formula & space group & theory & result \\
\hline
SrCu$_2$Sb$_2$ & I4/mmm, #139 & r²SCAN & intraband plasma frequency 3.32 eV; v$_F$,rms 5.37 ×10⁵ m/s; bulk resistivity × electron mean free path 26.0 ×10⁻¹⁶ Ω m²; minimum unscreened plasma frequency 3.11 eV; maximum plasma frequency 3.42 eV; ρ$_{0λ}$ along the best axis 25.1 ×10⁻¹⁶ Ω m² \\
Ti3NiZn2 & P4/mmm & r²SCAN & intraband plasma frequency 2.80 eV; v$_F$,rms 3.23 ×10⁵ m/s; bulk resistivity × electron mean free path 21.3 ×10⁻¹⁶ Ω m²; minimum unscreened plasma frequency 1.43 eV; maximum plasma frequency 3.28 eV; ρ$_{0λ}$ along the best axis 15.9 ×10⁻¹⁶ Ω m² \\
SnTa$_3$Te$_6$ & P6$_3$/mcm, #193 & r²SCAN+rVV10 & intraband plasma frequency 1.91 eV; v$_F$,rms 3.25 ×10⁵ m/s; bulk resistivity × electron mean free path 44.1 ×10⁻¹⁶ Ω m²; minimum unscreened plasma frequency 0.96 eV; maximum plasma frequency 2.24 eV; ρ$_{0λ}$ along the best axis 32.0 ×10⁻¹⁶ Ω m² \\
CaSi & Cmcm, #63 & r²SCAN & intraband plasma frequency 2.50 eV; v$_F$,rms 3.69 ×10⁵ m/s; bulk resistivity × electron mean free path 31.4 ×10⁻¹⁶ Ω m²; minimum unscreened plasma frequency 1.43 eV; maximum plasma frequency 2.89 eV; ρ$_{0λ}$ along the best axis 21.9 ×10⁻¹⁶ Ω m² \\
YMgZnAl & F$\bar{4}$3m, #216 & r²SCAN & intraband plasma frequency 4.27 eV; v$_F$,rms 8.12 ×10⁵ m/s; bulk resistivity × electron mean free path 22.5 ×10⁻¹⁶ Ω m² \\
MgPd5Ga2 & I4/mmm & r²SCAN & intraband plasma frequency 2.97 eV; v$_F$,rms 5.13 ×10⁵ m/s; bulk resistivity × electron mean free path 30.4 ×10⁻¹⁶ Ω m²; minimum unscreened plasma frequency 2.61 eV; maximum plasma frequency 3.58 eV; ρ$_{0λ}$ along the best axis 22.5 ×10⁻¹⁶ Ω m² \\
ScMn$_3$Rh$_4$ & Im$\bar{3}$m, #229 & r²SCAN & intraband plasma frequency 4.90 eV; v$_F$,rms 4.52 ×10⁵ m/s; bulk resistivity × electron mean free path 10.3 ×10⁻¹⁶ Ω m²; spin polarisation of the current 6 % \\
ZrRhGa & Pnma & r²SCAN & intraband plasma frequency 2.82 eV; v$_F$,rms 3.43 ×10⁵ m/s; bulk resistivity × electron mean free path 23.1 ×10⁻¹⁶ Ω m²; minimum unscreened plasma frequency 2.71 eV; maximum plasma frequency 2.99 eV; ρ$_{0λ}$ along the best axis 20.0 ×10⁻¹⁶ Ω m² \\